formula & symmetry & theory & cell volume (20 atoms) [Å³] \\
\hline
Zn5STe4 & Imm2 & PET-OMAD-S (machine-learned potential) & 520.6 \\